Simulation summary

## InAgTeS in Cc
HSE results
E_form: -0.5 eV per atom

## ZnZr6Sb2 in P-62m
r²SCAN results
E_form: -0.6 eV per atom

## FeLaMg2Ba in P4/mmm
BEEF-vdW results
E_form: 0.1 eV per atom

## Ta3ZrN6 in P2_1/m
r²SCAN results
E_form: -1.4 eV per atom

## TlGa2I3 in I4/mmm
r2SCAN+rVV10 results
E_form: -0.4 eV per atom

## InScRb2I4Br2 in P-1
r²SCAN results
E_form: -1.6 eV per atom

## IrOsSc2 in Fm-3m
r²SCAN results
E_form: -0.8 eV per atom

## MgZrRuSn in F-43m
r²SCAN results
E_form: -0.4 eV per atom